Simulation summary

NbS4 (space group C2/c), Br on S's site, site 8f at 0.01 0.15 0.02 | r2SCAN+rVV10 with HSE06 band edges (remark: further charges may be stable) | unpaired electron number in the q = 0 state: 1 | unpaired electron number in the q = -1 state: 0.00
V2O5 (space group C2/m), Li at an interstitial site (Li_i) | r2SCAN+rVV10 with HSE06 band edges (remark: further charges may be stable) | unpaired electron number in the q = +1 state: 0.00 | unpaired electron number in the q = 0 state: 1
C32H22F10N2O6 (space group P-1), H vacancy defect (Vac_H), Wyckoff site 2i, x = 0.26, y = 0.74, z = 0.36 | r2SCAN+rVV10 with HSE06 band edges (remark: further charges may be stable) | unpaired electron number in the q = +1 state: 0.00 | unpaired electron number in the q = 0 state: 1
WO3 (space group P2_1/c), substitutional As on the W site (As_W) | r2SCAN with HSE06 band edges | unpaired electron number in the q = +2 state: 1 | unpaired electron number in the q = +1 state: 0.00 | unpaired electron number in the q = -1 state: 0.00
CuZnGaSe3 (space group Cm), Zn vacancy | r2SCAN with HSE06 band edges (remark: further charges may be stable) | unpaired electron number in the q = -1 state: 1 | unpaired electron number in the q = -2 state: 0.00
CaBi2Ta2O9 (space group Cmc21), Ta vacancy | r2SCAN with HSE06 band edges | unpaired electron number in the q = +3 state: 0.00 | unpaired electron number in the q = +1 state: 0.00 | unpaired electron number in the q = 0 state: 1 | unpaired electron number in the q = -1 state: 2 | unpaired electron number in the q = -2 state: 1 | unpaired electron number in the q = -3 state: 0.00
Pd3P2S8 (space group P-3m1), interstitial Li | r2SCAN+rVV10 with HSE06 band edges (remark: further charges may be stable) | unpaired electron number in the q = +1 state: 0.00 | unpaired electron number in the q = 0 state: 1
MgAs4 (space group P41212), S on As's site, site 8b at 0.02 0.9 0.13 | r2SCAN with HSE06 band edges | unpaired electron number in the q = +1 state: 0.00 | unpaired electron number in the q = 0 state: 1 | unpaired electron number in the q = -1 state: 0.00
YZn3N3 (space group P63/mmc), Cr on Zn's site, site 4f at 1/3 2/3 0.63 | r2SCAN with HSE06 band edges | unpaired electron number in the q = +3 state: 1 | unpaired electron number in the q = +2 state: 2 | unpaired electron number in the q = +1 state: 3 | unpaired electron number in the q = 0 state: 4
Ba2PtZrO6 (space group Fm-3m), Pt on the Ba site (Pt_Ba) | r2SCAN with HSE06 band edges | unpaired electron number in the q = +1 state: 1 | unpaired electron number in the q = 0 state: 0.00
RuTe2 (space group Pa-3), substitutional O on the Te site (O_Te) | r2SCAN with HSE06 band edges (remark: further charges may be stable) | unpaired electron number in the q = +4 state: 0.00 | unpaired electron number in the q = +3 state: 1 | unpaired electron number in the q = +2 state: 2 | unpaired electron number in the q = 0 state: 0.00
C16H16O5S (space group P-1), F on O's site, site 2i at 0.1 0.23 0.45 | r2SCAN+rVV10 with HSE06 band edges (remark: further charges may be stable) | unpaired electron number in the q = +1 state: 0.00 | unpaired electron number in the q = 0 state: 1
Ba2AsSe3Br (space group Pnma), Br on Se's site, site 8d at 0.21 0.0 0.42 | r2SCAN+rVV10 with HSE06 band edges | unpaired electron number in the q = +1 state: 0.00 | unpaired electron number in the q = 0 state: 1 | unpaired electron number in the q = -1 state: 0.00
wurtzite AlN (space group P6_3mc), Pt at an interstitial site (Pt_i) | r2SCAN with HSE06 band edges (remark: further charges may be stable) | unpaired electron number in the q = -2 state: 0.00
palmierite-type Ba3V2O8, vanadium vacancy defect (Va_V) | r2SCAN with HSE06 band edges | unpaired electron number in the q = +2 state: 1 | unpaired electron number in the q = +1 state: 0.00 | unpaired electron number in the q = -1 state: 0.00 | unpaired electron number in the q = -3 state: 0.00 | unpaired electron number in the q = -5 state: 0.00
La2Ti2SiO9 (space group C2/m), Si vacancy defect (Vac_Si) | r2SCAN with HSE06 band edges | unpaired electron number in the q = -2 state: 0.00 | unpaired electron number in the q = -4 state: 0.00